TiMo2Sn [Ama2] by r²SCAN -> optical dielectric constant (real part, 633 nm) 5.4, ε″(633 nm) 30
Pd6ZnSb [P4/mmm] by r²SCAN -> optical dielectric constant (real part, 633 nm) -10, ε″(633 nm) 32
Sc2In3Al [Cmmm] by r²SCAN -> optical dielectric constant (real part, 633 nm) -2.6, ε″(633 nm) 26
ZrPd14Ag [P4/mmm] by r²SCAN -> optical dielectric constant (real part, 633 nm) -12, ε″(633 nm) 20